Calculated properties

compound; symmetry; theory; result
V2LuO6; P-1; r²SCAN+U, with HSE06's ε∞; "maximum phonon frequency ω_max at Γ (with NAC) 947 cm-1; maximum principal refractive index n_max 2.28"
WFe2O6; Pbcn; r²SCAN+U, with HSE06's ε∞; maximum phonon frequency ω_max at Γ (with NAC) 894 cm-1